Computed values

Crystal; Theory; Average fractional linewidth Γ/ω at T = 300 K from the phonon BTE with PBEsol force constants [%]; Smallest eigenvalue of κ_lat (PBEsol, phonon BTE, T = 300 K) [W/(m·K)]; Ratio of highest to lowest directional lattice thermal conductivity at 300 K from the Boltzmann transport equation with PBEsol; Maximum directional κ_lat at T = 300 K from the phonon BTE with PBEsol force constants [W/(m·K)]; Phonon mean free path at 50% cumulative lattice thermal conductivity at 300 K (BTE, PBEsol) [nm]; Average κL at 300 K without isotope scattering (PBEsol, phonon BTE) [W/(m·K)]
beta-CdO4U; DFT-PBEsol; 2.5; 5.24; 2.53; 13.27; 27.4; 8.86